r2SCAN+rVV10 run on C11H9ClN2O2 (space group P-1) finished: stiffness coefficient c11 = 21.2 GPa, stiffness coefficient c12 = 12.0 GPa, stiffness coefficient c13 = 9.4 GPa, stiffness coefficient c22 = 25.3 GPa, stiffness coefficient c23 = 10.8 GPa, stiffness coefficient c33 = 16.4 GPa
r2SCAN+rVV10 run on Y5SiTe4 (space group I4/m) finished: shear modulus G = 36 GPa, tensile modulus = 92 GPa
DFT-r2SCAN run on PbHo2S4 (space group Pnma) finished: Pb a-axis RMS displacement at 298 K = 0.169 angstrom, b-axis RMS displacement of Pb at 298 K = 0.179 angstrom, rms displacement of Pb along c at 298 K = 0.151 angstrom, Ho a-axis RMS displacement at 298 K = 0.101 angstrom, b-axis RMS displacement of Ho at 298 K = 0.083 angstrom, rms displacement of Ho along c at 298 K = 0.094 angstrom
r2SCAN+rVV10 run on Y2Sc2ZrP3 (space group Pnma) finished: crystal density = 4.67 g/cm^3, DOS at the Fermi level = 0.60 per eV per atom
r2SCAN+rVV10 shifted to the HSE06 gap run on C8H7NdO9 (space group P-1) finished: n(0) = 1.68, high-frequency dielectric constant = 2.82, refractive index at 589 nm = 1.70, long-wavelength Δn = 0.114, birefringence at a wavelength of 589 nm = 0.120, Abbe number V_d = 55
HSE06 + spin-orbit coupling run on La3PtGa5O14 (space group P321), mobile electrons (remark: The electrons are so heavy that they may hop rather than move in bands, which the calculation assumes) finished: thermopower S with 1e+18 carriers/cm³ at 300 K = -710 μV K⁻¹, thermopower S with 1e+19 carriers/cm³ at 300 K = -512 μV K⁻¹, thermopower S with 1e+20 carriers/cm³ at 300 K = -313 μV K⁻¹, thermopower S with 1e+21 carriers/cm³ at 300 K = -117 μV K⁻¹
DFT-r2SCAN run on Ir4Ge5 (space group P21/m) finished: stiffness coefficient c46 = 4.3 GPa
DFT-r2SCAN run on BaCa4Pd2 (space group Ima2) finished: electron occupation of the 5p subshell per barium atom = 6.0, DOS-weighted average of E − E_F over occupied Ba 5p states = -14.37 eV, electron occupation of the 4d subshell per palladium atom = 9.7, DOS-weighted average of E − E_F over occupied Pd 4d states = -2.97 eV
r2SCAN+rVV10 run on Tl2EuCl8 (space group P2/c) finished: EFG V_zz (Tl) = 24.5 ×10²¹ V/m², Tl quadrupolar asymmetry parameter η_Q = 0.41, EFG V_zz (Eu) = -4.23 ×10²¹ V/m², Eu quadrupolar asymmetry parameter η_Q = 0.64, absolute value of the nuclear quadrupole coupling constant of europium = 92.3 MHz, highest Eu NQR frequency = 25.9 MHz
DFT (LDA) run on 3R-LaCuO2, ε_[11-20] = +3%, uniaxial finished: lowest zone-centre optic mode frequency (negative when imaginary) = 115.4 1/cm
DFT-PBEsol run on FeNi2Ge (space group Fm-3m) finished: density of states N(E) averaged over approximately E_F ± 0.2 eV = 0.827 states/eV per atom, mean carrier speed at the Fermi energy = 3.358 10⁵ m/s, spin polarization P close to the Fermi level = -44.03 %, highest spin magnetic moment among all atomic sites = 2.677 μB
DFT-r2SCAN run on ScTiGe4 (space group Amm2), (010) facet, film thickness 7.5 Å finished: density of states N(E) averaged over approximately E_F ± 0.2 eV = 0.620 states/eV per atom
r2SCAN+rVV10 run on Li3TeSe3Cl (space group R3m) finished: compression modulus = 23 GPa
DFT-r2SCAN run on Cs2InPu3O12 (space group R-3m) finished: J_s = 0.18 T
r2SCAN + spin-orbit coupling run on PtP2S6 (space group R3) finished: valence-band spin splitting = 52 meV, SOC-induced conduction-band spin splitting = 43 meV
r2SCAN+U shifted to the HSE06 gap run on SnV2(PO4)3 (space group C2) finished: n(0) = 1.93, high-frequency dielectric constant = 3.71, refractive index at 589 nm = 2.17, long-wavelength Δn = 0.108, birefringence at a wavelength of 589 nm = 0.209, photon energy hν at the 1 per micron onset of direct absorption = 1.99 eV
DFT-r2SCAN run on Ti2PtAuAl2 (space group P-6m2) finished: ε″ (interband, 3 eV) = 10, ε″ (interband, 5 eV) = 11
DFT-r2SCAN run on TiRe contact on AlGaSb2(001) finished: interface energy = 0.54 J/m²
DFT-r2SCAN run on rhodium(III) oxide(II), (001) facet, outermost layer a half layer of O, subsurface O and Rh finished: Δz of surface O (positive away from the slab center) = -0.16 angstrom
r2SCAN+rVV10 run on Bi2Te3(0001)/ZnTe(111)B finished: work of separation = 0.32 J/m², shortest interfacial contact distance = 2.72 angstrom
DFT-r2SCAN run on Ba3Au4Sn4 (space group Immm) finished: cell volume per atom = 29.2 Å3/atom
DFT-r2SCAN run on Cu2AuAl (space group I-4m2) finished: stiffness coefficient c11 = 177 GPa, stiffness coefficient c12 = 142 GPa, stiffness coefficient c13 = 142 GPa, stiffness coefficient c33 = 183 GPa, stiffness coefficient c44 = 64.1 GPa, stiffness coefficient c66 = 82.1 GPa
DFT-r2SCAN run on Ca3Ni7Ge2 (space group R-3m) finished: elastic tensor component C33 = 209.3 GPa, elastic tensor component C44 = 52.52 GPa, VRH Poisson's ratio = 0.284, longitudinal sound velocity v_l (polycrystalline) = 5.306 km/s, S-wave velocity of the polycrystalline material = 2.912 km/s, Debye temperature from elastic constants = 391.6 K
DFT-r2SCAN run on zinc-blende SiGe, pair made of a vacancy on the Ge sublattice and P on the Ge site (V_Ge–P_Ge), atomically ordered alloy (remark: P_Ge–v_Ge(+1) can rearrange into a lower defect; P_Ge–v_Ge can rearrange into a lower defect) finished: minimum computed energy of the pair at 5.55 Å relative to the pair at its shortest separation (total charge +1) = 0.11 eV
AM05 run on CuAlTe2 (space group R3m) finished: lowest zone-centre optic mode frequency (negative when imaginary) = 42.02 1/cm
DFT-r2SCAN run on La2InSi2 (space group Pbam) finished: shear modulus G = 38.7 GPa, tensile modulus = 96.5 GPa, Poisson ratio = 0.25, crystal density = 5.81 g/cm^3, bulk modulus (K) = 62.7 GPa, A^U = 0.69
DFT-r2SCAN run on Ca8GaGe2 (space group C2/m) finished: J_s = 0.023 T, P(E_F) = 57 %
DFT-r2SCAN run on SrNi2Ti2O7 (space group Fmm2) finished: Curie–Weiss temperature = -300 K
DFT-HSE06 run on BaY2Ge3O10 (space group P21/m) finished: computed smallest direct gap = 5.51 eV, computed E_g (with SOC) = 5.51 eV
r2SCAN with HSE06 band edges run on indium gallium zinc oxide (ZnInGaO4) (space group R3m), Ir on the In site (Ir_In), in the growth environment that most promotes this defect finished: formation energy in the +3 charge state with the Fermi level at the valence band maximum = -2.67 eV, formation energy in the +2 charge state with the Fermi level at the valence band maximum = -2.27 eV, formation energy in the +1 charge state with the Fermi level at the valence band maximum = -1.24 eV, formation energy in the 0 charge state with the Fermi level at the valence band maximum = 0.70 eV
r2SCAN + spin-orbit coupling run on Fe2Ni2Cu (space group C2/m) finished: Ni orbital moment for magnetization along the b axis = 0.047 μB, Cu orbital moment for magnetization along the b axis = 0.006 μB
DFT-r2SCAN run on Ba3Zn2Ge4 (space group C2/m) finished: EFG V_zz (Zn) = 7.39 ×10²¹ V/m², Zn quadrupolar asymmetry parameter η_Q = 0.29, absolute value of the nuclear quadrupole coupling constant of zinc = 21.8 MHz, highest Zn NQR frequency = 6.44 MHz